Simulation summary

Crystal  Symmetry  Case  Theory  Remark  Result  experiment
Ag5 Ba2 Zn4  C2/m, monoclinic  -  r²SCAN  -  5d-projected local density of states at the Fermi level per eV per barium atom 0.80; 4d-projected local density of states at the Fermi level per eV per silver atom 0.032; 3d-projected local density of states at the Fermi level per eV per zinc atom 0.006  -
CuInTeS  Cc  -  HSE06  -  S–neighbour distance averaged over the 4 closest atoms 2.430 angstrom; Te–neighbour distance averaged over the 4 closest atoms 2.709 angstrom  -
P3 Rb2  Fddd, orthorhombic  -  r2SCAN+rVV10  -  energy above the ground-state hull 0.0 meV per atom; E_coh per atom 3.03 eV atom⁻¹; density ρ 2.80 g/cc  -
GaAl2N3  P4/nmm  +2.4% biaxial strain in the (110) plane, other dimensions held  PET-OMat-S+D3(BJ) (machine-learned potential)  -  energy relative to the unstrained structure 15.65 meV per atom; mean in-plane stress σ_∥ (positive = tensile) 11.33 GPa  -
Ca1 O6 Os1 Tl2  C2/m, monoclinic  -  r2SCAN + spin-orbit coupling  -  electronic band gap at the r2SCAN+SOC level 0.00 eV  -
C1 Ni6 W6  Fd-3m, cubic  -  r²SCAN  -  volume-specific absorption cross-section σ_abs/V of a small sphere in H₂O (400–700 nm) 12 μm²/μm³; volume-specific absorption cross-section σ_abs/V of a small sphere in H₂O (700–1350 nm) 3.4 μm²/μm³  -
RhSn on β-Ga2O3(001)  -  -  r2SCAN with HSE06 band edges  this method failed its lab check  n-SBH 1.07 eV; p-SBH 3.12 eV  -
lithium pyroarsenate (Li4As2O7)  P-1, triclinic  electrons as charge carriers  HSE06 + spin-orbit coupling  -  thermoelectric power at 900 K and a carrier density of 1e+18 cm⁻³ -572 uV/K; thermoelectric power at 900 K and a carrier density of 1e+19 cm⁻³ -375 uV/K; thermoelectric power at 900 K and a carrier density of 1e+20 cm⁻³ -188 uV/K  -
Ag2 Be1 Ge1 S4  I-4, tetragonal  electrons as charge carriers  r2SCAN + spin-orbit coupling  -  maximum S²σ/τ at 300 K for abs(S) ≥ 100 μV/K 2.0 ×10¹⁰ W/(m K² s)  -
Cu1 Zr2  C2/m, monoclinic  -  r²SCAN  -  worst-axis ρ_0λ 24.7 ×10⁻¹⁶ Ω m²  -
Ba2 Sr1 Zn2  P4/mbm, tetragonal  -  r²SCAN  -  Zn quadrupolar coupling constant C_Q (absolute value) 9.23 MHz; highest pure quadrupole resonance frequency of zinc 2.62 MHz  -
Ir1 La1 Sn1  P-62m, hexagonal  -  r²SCAN  -  imaginary part of the interband dielectric function at 0.5 eV 56; imaginary part of the interband dielectric function at 0.75 eV 20; imaginary part of the interband dielectric function at 1 eV 21; imaginary part of the interband dielectric function at 1.25 eV 15; imaginary part of the interband dielectric function at 1.5 eV 18; imaginary part of the interband dielectric function at 2 eV 20  -
Ag2 F2 O6 Se2 Zr1  Cmce, orthorhombic  S-on-F substitution, site 8f at 0 0.09 0.12, in equilibrium with the phases into which the crystal would decompose  r2SCAN with HSE06 band edges  further charges may be stable  formation energy E_f of the defect with charge +1 for a Fermi level at the top of the valence band 3.72 eV; formation energy E_f of the defect with charge 0 for a Fermi level at the top of the valence band 5.36 eV; formation energy E_f of the defect with charge -1 for a Fermi level at the top of the valence band 6.94 eV  -
CaIn2ZrO6  R3  -  r²SCAN  signs depend on the cell's orientation  piezoelectric stress constant (e11) -0.30 C/m²; piezoelectric stress constant (e14) 0.21 C/m²; piezoelectric stress constant (e15) -0.10 C/m²; piezoelectric stress constant (e22) 0.00 C/m²; piezoelectric stress constant (e31) 0.18 C/m²; piezoelectric stress constant (e33) 0.24 C/m²  -
Ba4 In3 Pt2  C2/m, monoclinic  -  r²SCAN  -  D(E_F) 0.50 per eV per atom  -
As3 Ge1 Sc4  Pm-3m, cubic  -  r²SCAN  -  bulk modulus B_0 89 GPa  -
Cl3 Sn1  C2/m, monoclinic  -  LDA  -  lowest optical-branch frequency at the BZ center (negative for an imaginary mode) 35.01 1/cm  -
Co4 O13 Sr6  C2/m, monoclinic  -  r2SCAN+U  -  Co–O nearest-neighbor distance 1.85 angstrom; Sr–O nearest-neighbor distance 2.43 angstrom  -
Sc2Ru3Ir  P63/mmc  -  r²SCAN  -  principal EFG component V_zz at the Sc site 0.09 ×10²¹ V/m²; Sc quadrupolar asymmetry parameter η_Q 0.00; Sc quadrupolar coupling constant C_Q (absolute value) 0.494 MHz; highest pure quadrupole resonance frequency of scandium 0.106 MHz  -
Sr2SnS4  Ama2  Sn on S's site, site 8c at 0.05 0.27 0.16, in the growth that favours it most  r2SCAN+rVV10 with HSE06 band edges  -  formation energy E_f of the defect with charge -2 for a Fermi level at the top of the valence band 8.68 eV  -
Cu2 In1 Te4 Y1  P2/m, monoclinic  -  PET-OMat-S (machine-learned potential)  -  lowest optical-branch frequency at the BZ center (negative for an imaginary mode) 34.84 1/cm  -
Ga1 In4 N5(1 0 0) surface  Imm2, orthorhombic  5.2 Å film  PET-OMAD-S+D3(BJ) (machine-learned potential)  -  surface energy γ 1.86 J m⁻²  -
hexagonal AlN (11-20) with a rhombohedral ZnSnF6 (01-12) overlayer  -  -  r2SCAN+rVV10  -  work of separation W_sep 2.19 J m⁻²; d_min (film–substrate) 1.74 angstrom; interface dipole (ID) 3.07 eV  -
Cl8 Fr1 Pd2  P2/m, monoclinic  -  r2SCAN+rVV10  -  mean atoms-in-molecules (AIM) basin volume for Fr 42.2 Å3; mean atoms-in-molecules (AIM) basin volume for Pd 13.3 Å3; mean atoms-in-molecules (AIM) basin volume for Cl 28.3 Å3  -
B-tantala  C2/c, monoclinic  B-on-Ta substitution, in the growth that favours it most  r2SCAN with HSE06 band edges  -  formation energy E_f of the defect with charge +4 for a Fermi level at the top of the valence band 0.12 eV; formation energy E_f of the defect with charge +3 for a Fermi level at the top of the valence band 0.31 eV; formation energy E_f of the defect with charge +2 for a Fermi level at the top of the valence band 1.43 eV; formation energy E_f of the defect with charge +1 for a Fermi level at the top of the valence band 2.58 eV; formation energy E_f of the defect with charge -1 for a Fermi level at the top of the valence band 5.86 eV; formation energy E_f of the defect with charge -2 for a Fermi level at the top of the valence band 7.04 eV  -
filled skutterudite CeFe4P12  Im-3, cubic  vacancy on the Ce sublattice, in the growth that favours it most  r2SCAN with HSE06 band edges  further charges may be stable  formation energy ΔE_f with the Fermi level at the center of the bandgap 1.05 eV  -
Ba2 Nb1 O6 W1  Fm-3m, cubic  -  r2SCAN+U  -  hydrostatic pressure coefficient of the energy gap -30.2 meV/GPa; calculated ∂E_g/∂(ln V) 5.17 eV; calculated logarithmic volume derivative of the minimum direct bandgap 3.94 eV; logarithmic volume derivative of the magnetic moment 0.50; hydrostatic bulk modulus 171 GPa  -
LuTaSe4  P2/c  -2% uniaxial strain along [010]  DD-RSH-CAM  -  calculated band gap E_g 1.14 eV  -
Li3DySb2  P-3m1  Li on Dy's site, in the growth that favours it most  r2SCAN with HSE06 band edges  further charges may be stable  formation energy ΔE_f with the Fermi level at the center of the bandgap 0.19 eV  -
GaN  R3m  at 7.5 GPa  GGA-PBEsol  -  lowest optical-branch frequency at the BZ center (negative for an imaginary mode) 86.14 1/cm; mean electronic dielectric constant ε_∞ 5.777; directionally averaged long-wavelength refractive index 2.404; Δn (n_e − n_o) 0.017  GaN (P63mc) at ambient pressure: electronic permittivity = 5.3, refractive index = 2.6 (at 400 nm)
K2 Li2 Se1 Te1  P4mm, tetragonal  +1.2% uniaxial strain along [110]  HSE06  -  lowest optical-branch frequency at the BZ center (negative for an imaginary mode) 79.31 1/cm  -
Ba1 Ge2 La2 S8  Cc, monoclinic  -  r2SCAN+rVV10  -  stiffness coefficient c11 55.7 GPa; stiffness coefficient c12 29.9 GPa; stiffness coefficient c13 28.0 GPa; stiffness coefficient c22 63.7 GPa; stiffness coefficient c23 33.0 GPa; stiffness coefficient c33 83.8 GPa  -